Computed values

A neutral titanium-site vacancy (V$_{Ti}$) (site 1 of 2) in hexagonal AlInTi$_4$N$_2$ (P$\bar{6}$m2) (32-atom host supercell) was studied in GGA-PBE, where its average nearest-neighbor outward relaxation at the defect site equals 0.083 Å and its maximum host-atom displacement equals 0.090 Å.
Within PBE+D3(BJ), a neutral sulfur-on-platinum antisite defect (S$_{Pt}$) in monoclinic PtHfSSe$_3$ (Pm) (24-atom host supercell) is found to have an average nearest-neighbor outward relaxation at the defect site of 0.016 Å and a maximum host-atom displacement of 0.120 Å.
A neutral arsenic-on-bismuth antisite defect (As$_{Bi}$) in rhombohedral InBiAsSb (R3m) (28-atom host supercell) was studied in GGA-PBEsol, where its average nearest-neighbor outward relaxation at the defect site equals -0.221 Å and its maximum host-atom displacement equals 0.259 Å.
A neutral tantalum-site vacancy (V$_{Ta}$) in orthorhombic WTaC$_2$ (Pmm2) (32-atom host supercell) was studied in r²SCAN, where its average nearest-neighbor outward relaxation at the defect site equals 0.149 Å and its maximum host-atom displacement equals 0.174 Å.
A neutral Li-on-Sn antisite (site 1 of 2) in LiAlSn2O6 (R3) (40-atom cell) was studied in GGA-PBEsol, where its average nearest-neighbor outward relaxation at the defect site equals 0.069 Å and its maximum host-atom displacement equals 0.350 Å.
Within GGA-PBEsol, a neutral silver-site vacancy (V$_{Ag}$) in tetragonal Ta$_2$AgSb$_3$ (P$\bar{4}$m2) (24-atom host supercell) is found to have an average nearest-neighbor outward relaxation at the defect site of -0.067 Å and a maximum host-atom displacement of 0.125 Å.
A neutral oxygen-site vacancy (V$_{O}$) in rhombohedral Sc$_3$GaO$_6$ (R$\bar{3}$) (40-atom host supercell) was studied in r²SCAN, where its average nearest-neighbor outward relaxation at the defect site equals -0.074 Å and its maximum host-atom displacement equals 0.636 Å.
Within GGA-PBE, a neutral Cd-on-Zn antisite in CdZn3S4 (P-43m) (32-atom cell) is found to have an average nearest-neighbor outward relaxation at the defect site of 0.162 Å and a maximum host-atom displacement of 0.162 Å.
A neutral oxygen-site vacancy (v$_{O}$) (next to 1 Fe, 1 Li and 1 V) in monoclinic V$_2$FeMnLi$_2$O$_8$ (C2/m) (42-atom host supercell) was studied in GGA-PBEsol, where its average nearest-neighbor outward relaxation at the defect site equals 0.018 Å and its maximum host-atom displacement equals 0.135 Å.
Within GGA-PBEsol, a neutral sodium-site vacancy (V$_{Na}$) in tetragonal Ti$_2$Na$_2$Sb$_2$O (I4/mmm) (35-atom host supercell) is found to have an average nearest-neighbor outward relaxation at the defect site of -0.032 Å and a maximum host-atom displacement of 0.114 Å.
Within GGA-PBEsol, a neutral Ni-on-Co antisite in CoNi3Pd4 (R-3m) (32-atom cell) is found to have an average nearest-neighbor outward relaxation at the defect site of 0.008 Å and a maximum host-atom displacement of 0.016 Å.
Within GGA-PBEsol, a neutral aluminum-site vacancy (V$_{Al}$) (site 2 of 3) in D023 Al$_3$Zr (40-atom host supercell) is found to have an average nearest-neighbor outward relaxation at the defect site of -0.037 Å and a maximum host-atom displacement of 0.107 Å.
A neutral nitrogen-site vacancy (V$_{N}$) (next to 2 Ge and 1 Si) in monoclinic GeSiN$_2$O (Cm) (30-atom host supercell) was studied in DFT-LDA, where its average nearest-neighbor outward relaxation at the defect site equals -0.112 Å and its maximum host-atom displacement equals 0.260 Å.
Within GGA-PBEsol, a neutral nitrogen-site vacancy (V$_{N}$) in rhombohedral ZnSiN$_2$ (R$\bar{3}$m) (28-atom host supercell) is found to have an average nearest-neighbor outward relaxation at the defect site of 0.096 Å and a maximum host-atom displacement of 0.254 Å.
A neutral gallium-site vacancy (V$_{Ga}$) (site 2 of 2) in rhombohedral GaLu$_3$O$_6$ (R$\bar{3}$) (40-atom host supercell) was studied in r²SCAN, where its average nearest-neighbor outward relaxation at the defect site equals 0.169 Å and its maximum host-atom displacement equals 0.185 Å.
Within GGA-PBEsol, a neutral potassium-site vacancy (V$_{K}$) in parascandolaite (MgKF$_3$) (40-atom host supercell) is found to have an average nearest-neighbor outward relaxation at the defect site of 0.075 Å and a maximum host-atom displacement of 0.075 Å.
A neutral gallium-on-antimony antisite defect (Ga$_{Sb}$) (next to 3 Al and 1 Ga) in rhombohedral ordered Ga$_{0.5}$Al$_{0.5}$Sb (R3m) (28-atom host supercell) was studied in GGA-PBE, where its average nearest-neighbor outward relaxation at the defect site equals -0.152 Å and its maximum host-atom displacement equals 0.214 Å.
Within GGA-PBEsol, a neutral manganese-site vacancy (V$_{Mn}$) in triclinic MnNaO$_2$ (P$\bar{1}$) (24-atom host supercell) is found to have an average nearest-neighbor outward relaxation at the defect site of 0.159 Å and a maximum host-atom displacement of 0.669 Å.
Within GGA-PBE, a neutral Se vacancy in MnSe (R-3m) (28-atom cell) is found to have an average nearest-neighbor outward relaxation at the defect site of -0.316 Å and a maximum host-atom displacement of 0.822 Å.
Within PBE+D3(BJ), a neutral selenium-on-tin antisite defect (Se$_{Sn}$) (next to 3 S and 3 Se) in trigonal Sn$_2$HfS$_4$Se$_2$ (P3m1) (36-atom host supercell) is found to have an average nearest-neighbor outward relaxation at the defect site of -0.023 Å and a maximum host-atom displacement of 0.041 Å.
Within GGA-PBEsol, a neutral Ni vacancy (next to 6 Fe and 6 Ni) in NiFe (Fmmm) (32-atom cell) is found to have an average nearest-neighbor outward relaxation at the defect site of -0.028 Å and a maximum host-atom displacement of 0.068 Å.
A neutral gallium-site vacancy (V$_{Ga}$) (next to 6 O) in rhombohedral Ga$_3$NO$_3$ (R$\bar{3}$m) (28-atom host supercell) was studied in GGA-PBE, where its average nearest-neighbor outward relaxation at the defect site equals 0.158 Å and its maximum host-atom displacement equals 0.191 Å.
Within DFT-LDA, a neutral Ni-on-Ti antisite in TiNi5 (F-43m) (24-atom cell) is found to have an average nearest-neighbor outward relaxation at the defect site of -0.006 Å and a maximum host-atom displacement of 0.008 Å.
Within GGA-PBE, a neutral oxygen-site vacancy (V$_{O}$) in ferroelectric TaLiO$_3$ (R3c) (40-atom host supercell) is found to have an average nearest-neighbor outward relaxation at the defect site of 0.029 Å and a maximum host-atom displacement of 0.117 Å.